We ran r²SCAN on ScAgGe (#187) and found that its unscreened free-carrier plasma energy ħω_p is 1.56 eV, its minimum unscreened plasma energy over polarizations is 1.01 eV, its lowest volume plasmon energy Ep is 13.81 eV, its onset of interband transitions is 0.40 eV, its solar absorptance of an opaque sample is 48 % and its visible light transmission (VLT) through a 10 nm film is 21 %.

We ran r²SCAN on SrRhSn (C2/m) and found that its unscreened free-carrier plasma energy ħω_p is 3.05 eV, its minimum unscreened plasma energy over polarizations is 1.42 eV, its lowest volume plasmon energy Ep is 11.91 eV, its quasi-static Q_LSPR (−ε1/ε2) at 633 nm is 0.25, its solar absorptance of an opaque sample is 46 % and its visible light transmission (VLT) through a 10 nm film is 34 %.